DFT results

Formula; Method; Remark; Unit cell volume (72 atoms) [Å³]; Volume per atom [Å³]
monoclinic Bi3FeMo2O12; revPBE+D3; D3 may have made this false; 1002; 13.92